Simulation summary

1. hexagonal Sb2Te (P-3m1), Te 3d core level, reference: NiTe2, in space group 164: r2SCAN meta-GGA binding energy relative to the Fermi level 572.94 eV, XPS chemical shift 0.32 eV, initial-state contribution to the binding energy shift 0.05 eV, final-state screening contribution to the chemical shift 0.27 eV
2. AlB2-type TiB2 (P6/mmm), Ti 2p core level, reference: titanium, in space group 194: r2SCAN meta-GGA binding energy relative to the Fermi level 454.32 eV, XPS chemical shift 0.52 eV, initial-state contribution to the binding energy shift 0.18 eV, final-state screening contribution to the chemical shift 0.34 eV
3. rock-salt TaC (Fm-3m), C 1s core level: HSE06 hybrid DFT binding energy relative to the Fermi level 282.68 eV
4. CaPd2P2 (I4/mmm), Ca 2p core level, reference: calcium, in space group 225: r2SCAN meta-GGA binding energy relative to the Fermi level 345.52 eV, XPS chemical shift -0.68 eV, initial-state contribution to the binding energy shift -1.25 eV, final-state screening contribution to the chemical shift 0.57 eV